Formula & Symmetry & Functional & IPA optical dielectric constant & α(589 nm) [per μm] & Photovoltaic efficiency limit for an absorber thickness of 30 nm [%] \\
\hline
double perovskite MoMnBa2O6 & Fm-3m & r2SCAN+U with independent particles and r2SCAN+U's gap & 5.62 & 3.29 & 2.99 \\